Simulation summary

Q: What does r2SCAN+rVV10 give for TlFeSe₂ (space group C2/m)?
A: The bulk elastic modulus is 26 GPa.

Task: estimate the HSE06 result for SrMg2Ag2 (space group I4/mmm).
Answer: bulk elastic modulus 39 GPa

Task: estimate the PBEsol result for VCuCd₂ (space group P4/mmm) (using the VCuGa₂ cell parameters) (remark: doubtful: a control may not isolate what it is meant to, or may not be quite as described).
Answer: bulk elastic modulus 284 GPa

Task: estimate the HSE06 result for Cs₃NbO₈ (space group I4̄2m) (using the Rb₃NbO₈ cell parameters).
Answer: bulk elastic modulus 52 GPa

Q: What does r2SCAN give for KAgAl₃ (space group I4mm)?
A: The bulk elastic modulus is 48 GPa.

Q: What does SevenNet-l3i5 (machine-learned potential) give for ScAu (space group Pmma)?
A: The bulk elastic modulus is 106 GPa.

Q: What does r2SCAN give for NaLi3Ge2 (space group Pnma)?
A: The bulk elastic modulus is 31 GPa.

Q: What does r2SCAN+U give for ZnMnAs2O7 (space group P21/c)?
A: The bulk elastic modulus is 118 GPa.